First-principles data

Task: estimate the HISS result for NbVIr10 in C2/m, #12.
Answer: unit-cell volume (Z = 2) 335.0 Å³

Q: What does HSE06 give for TaNiGa in I4mm?
A: The unit cell volume (Z = 2) is 83.96 Å³.

Task: estimate the r2SCAN result for BeGe4O9 in P21/m, #11.
Answer: volume of the unit cell 257.9 Å³ and number of formula units Z 2

Q: What does PBE give for spinel ZnNi2O4?
A: The cell volume is 567.9 Å³, the number of formula units Z is 8 and the volume per atom is 10.14 Å³.

Task: estimate the PBEsol result for Hf3SnO8 in P-4m2, #115.
Answer: volume of the conventional unit cell 132.5 Å³, number of formula units Z 1 and volume per atom 11.04 Å³

Q: What does MACE-MPA-0 (machine-learned potential) give for Hf6VSb2 in P-62m, #189?
A: The unit cell volume (Z = 1) is 190.5 Å³.

Q: What does r2SCAN give for Ba2TeCl2 in Pnma, #62?
A: The unit cell volume (20 atoms) is 720.8 Å³ and the volume per atom is 36.04 Å³.

Task: estimate the SevenNet-l3i5 (machine-learned potential) result for SrIr2Zn in R-3m, #166.
Answer: cell volume (hexagonal axes, Z = 3) 271.7 Å³